Simulation summary

hexagonal Hf₆NiTe₂ (P6̄2m) / r2SCAN meta-GGA / ωp: 2.99 eV / root-mean-square Fermi velocity: 4.02 ×10⁵ m/s / electrical resistivity times electron MFP: 22.5 ×10⁻¹⁶ Ω m² / minimum plasma frequency: 0.96 eV / ħω_p (max): 4.99 eV / resistivity × MFP along the best axis: 8.10 ×10⁻¹⁶ Ω m²
monoclinic cobalt monosilicide (CoSi) (P2₁/c) / r2SCAN meta-GGA / ωp: 1.15 eV / root-mean-square Fermi velocity: 2.37 ×10⁵ m/s / electrical resistivity times electron MFP: 101 ×10⁻¹⁶ Ω m² / minimum plasma frequency: 1.01 eV / ħω_p (max): 1.33 eV / resistivity × MFP along the best axis: 69.1 ×10⁻¹⁶ Ω m²
orthorhombic MnRuAl₁₂ (Amm2) / r2SCAN meta-GGA / ωp: 2.68 eV / root-mean-square Fermi velocity: 4.23 ×10⁵ m/s / electrical resistivity times electron MFP: 31.4 ×10⁻¹⁶ Ω m² / minimum plasma frequency: 2.01 eV / ħω_p (max): 3.29 eV / resistivity × MFP along the best axis: 23.2 ×10⁻¹⁶ Ω m²
LaYPd (P21/c) / r2SCAN meta-GGA / ωp: 1.85 eV / root-mean-square Fermi velocity: 2.01 ×10⁵ m/s / electrical resistivity times electron MFP: 31.7 ×10⁻¹⁶ Ω m² / minimum plasma frequency: 1.60 eV / ħω_p (max): 2.19 eV / resistivity × MFP along the best axis: 23.5 ×10⁻¹⁶ Ω m²